Calculated properties

According to r2SCAN meta-GGA, Heusler Co2FeGe in Fm-3m, no. 225 has an orientation-averaged linear expansion coefficient α(300 K) of 9.7 ×10⁻⁶ K⁻¹, an average linear CTE (300–1000 K) of 10.3 ×10⁻⁶ K⁻¹, a mean linear CTE at 300 K (full QHA) of 10.2 ×10⁻⁶ K⁻¹, an electronic component α_e of the coefficient of thermal expansion of -0.1 ×10⁻⁶ K⁻¹, a mean Gruneisen coefficient γ(300 K) of 1.83 and an isochoric temperature derivative of pressure at 300 K of 6.0 MPa/K.
At the r2SCAN+U level, Mn3V2O8 in Cmce, no. 64 shows an orientation-averaged linear expansion coefficient α(300 K) of 8.2 ×10⁻⁶ K⁻¹, an average linear CTE (300–1000 K) of 9.3 ×10⁻⁶ K⁻¹, a mean linear CTE at 300 K (full QHA) of 8.5 ×10⁻⁶ K⁻¹, a mean Gruneisen coefficient γ(300 K) of 1.03, an isochoric temperature derivative of pressure at 300 K of 2.7 MPa/K and a ΔV_ZP/V_static of 0.65 % of volume.
At the r2SCAN meta-GGA level, L12 MnPt3 in Pm-3m, no. 221 shows an orientation-averaged linear expansion coefficient α(300 K) of 9.9 ×10⁻⁶ K⁻¹, an average linear CTE (300–1000 K) of 10.4 ×10⁻⁶ K⁻¹, a mean linear CTE at 300 K (full QHA) of 10.6 ×10⁻⁶ K⁻¹, an electronic component α_e of the coefficient of thermal expansion of 0.2 ×10⁻⁶ K⁻¹, a mean Gruneisen coefficient γ(300 K) of 2.45 and an isochoric temperature derivative of pressure at 300 K of 6.6 MPa/K.
At the r2SCAN+rVV10 level, zincblende ZnTe shows an orientation-averaged linear expansion coefficient α(300 K) of 8.2 ×10⁻⁶ K⁻¹, an average linear CTE (300–1000 K) of 8.6 ×10⁻⁶ K⁻¹, a mean linear CTE at 300 K (full QHA) of 8.6 ×10⁻⁶ K⁻¹, a mean Gruneisen coefficient γ(300 K) of 0.90, an isochoric temperature derivative of pressure at 300 K of 1.3 MPa/K and a ΔV_ZP/V_static of 0.35 % of volume. Experimentally, it has a linear thermal expansion coefficient of 8.2 10⁻⁶/K (300 K) and a Grüneisen parameter of 0.07 (zincblende, low-temperature limit, from thermal expansion).
At the r2SCAN meta-GGA level, inverse spinel Zn2SnO4 in Imma, no. 74 shows an orientation-averaged linear expansion coefficient α(300 K) of 7.3 ×10⁻⁶ K⁻¹, an average linear CTE (300–1000 K) of 8.7 ×10⁻⁶ K⁻¹, a mean linear CTE at 300 K (full QHA) of 7.5 ×10⁻⁶ K⁻¹, a mean Gruneisen coefficient γ(300 K) of 1.23, an isochoric temperature derivative of pressure at 300 K of 3.4 MPa/K and a ΔV_ZP/V_static of 0.72 % of volume.
According to r2SCAN meta-GGA, Mg2B24C in P-4n2, no. 118 has an orientation-averaged linear expansion coefficient α(300 K) of 4.1 ×10⁻⁶ K⁻¹, an average linear CTE (300–1000 K) of 6.9 ×10⁻⁶ K⁻¹, a mean linear CTE at 300 K (full QHA) of 4.1 ×10⁻⁶ K⁻¹, a mean Gruneisen coefficient γ(300 K) of 1.00, an isochoric temperature derivative of pressure at 300 K of 2.5 MPa/K and a ΔV_ZP/V_static of 1.30 % of volume.
According to r2SCAN+rVV10, ordered Cd0.75Zn0.25Te in P-43m, no. 215 has an orientation-averaged linear expansion coefficient α(300 K) of 6.0 ×10⁻⁶ K⁻¹, an average linear CTE (300–1000 K) of 6.3 ×10⁻⁶ K⁻¹, a mean linear CTE at 300 K (full QHA) of 6.3 ×10⁻⁶ K⁻¹, a mean Gruneisen coefficient γ(300 K) of 0.65, an isochoric temperature derivative of pressure at 300 K of 0.80 MPa/K and a ΔV_ZP/V_static of 0.29 % of volume.
At the r2SCAN meta-GGA level, FeB-type LaSi shows an orientation-averaged linear expansion coefficient α(300 K) of 9.9 ×10⁻⁶ K⁻¹, an average linear CTE (300–1000 K) of 10.5 ×10⁻⁶ K⁻¹, a mean linear CTE at 300 K (full QHA) of 10.3 ×10⁻⁶ K⁻¹, an electronic component α_e of the coefficient of thermal expansion of 0.1 ×10⁻⁶ K⁻¹, a mean Gruneisen coefficient γ(300 K) of 1.34 and an isochoric temperature derivative of pressure at 300 K of 2.0 MPa/K. Measurements on it find a linear thermal expansion coefficient of 8.3 10⁻⁶/K (293 to 793 K).